{"formula": "VW2Se2S2", "sg": "P-1", "xc": "r2SCAN+rVV10", "unit cell volume [Å³]": 244.0, "number of formula units Z": 2}
{"formula": "OsRe2S4Cl2", "sg": "C2/m", "xc": "DFT (PBE)", "cell volume [Å³]": 1112, "number of formula units Z": 4}